Simulation summary

According to HSE06, CrSb2F12 (space group P-1) has a computed band gap of 2.67 eV. At the r2SCAN level, BaFeNiP2 (space group I-4m2, #119) shows a computed band gap of 0.00 eV. According to HSE06, Li2C2 (space group Immm, #71) has a computed band gap of 4.76 eV. According to r2SCAN, TiGe2N4 (space group P-3m1, #164) (nonmagnetic calculation) has a computed band gap of 1.10 eV. At the HSE06 level, NaAcRuH6 (space group P3m1, #156) shows a computed band gap of 2.56 eV. According to r2SCAN, ZrHf2SSe5 (space group P3m1) has a computed band gap of 0.73 eV. According to LDA, ScBr2I (space group C2/m) (+2.4% biaxial strain in the (001) plane) has a computed band gap of 2.41 eV. At the HISS level, MnPtF6 (space group R-3, #148) (+1% uniaxial deformation along [11-20]) shows a computed band gap of 4.96 eV. At the HSE06 level, AcAgHg2F8 (space group I-4m2, #119) shows a computed band gap of 2.51 eV. According to HSE06, BaCuPuSe3 (space group Cmcm, #63) has a computed band gap of 1.29 eV. At the TASK level, Pb2Sn2S3Se (space group R-3m, #166) shows a computed band gap of 0.68 eV. At the HSE06 level, CePaSe2 (space group R-3m, #166) shows a computed band gap of 0.00 eV. At the HSE06 level, CdIn2GeN4 (space group Pmn21, #31) shows a computed band gap of 1.44 eV. According to HSE06, La2NiGaO6 (space group C2/m) has a computed band gap of 1.55 eV. According to HSE06, CeMn2Ge4O12 (space group P4/nbm) has a computed band gap of 1.75 eV. According to r2SCAN, InTaO (space group Pmma, #51) has a computed band gap of 0.00 eV.